First-principles data

According to DFT-r2SCAN, GaMnRh₂ (space group Fm3̄m) has a cell volume V of 218.7 Å³ and a number of formula units Z of 4. According to rigid-ion Morse (force field), Fe₂O₃ (space group R3̄c) has a cell volume V (hexagonal axes, Z = 6) of 285.1 Å³. At the DFT-r2SCAN level, Hf2ZrTiO8 (space group Pmm2) shows a cell volume V of 130.1 Å³ and a number of formula units Z of 1. At the PET-OMat-S (machine-learned potential) level, Mn2P (space group P63/mmc) shows a cell volume V of 70.57 Å³ and a number of atoms in the cell of 6.